Computed values

With r2SCAN0, we obtain for PtPb in P63/mmc a unit cell volume of 86.52 Å³, a number of formula units Z of 2 and a volume per atom of 21.63 Å³.
With r2SCAN+rVV10, we obtain for CuAl₂S₄ in Fd3̄m, no. 227 a unit cell volume of 959.8 Å³ and a number of formula units Z of 8.
With SevenNet-0 (machine-learned potential), we obtain for Ba₃MgCd₃Au₄ in Cm, no. 8 a unit cell volume (22 atoms) of 622.5 Å³.
Calculations on Y₃Sc₄Se₈ in C2/m, no. 12 with DFT (r2SCAN) yield a unit cell volume (Z = 2) of 699.6 Å³ and a volume per atom of 23.32 Å³.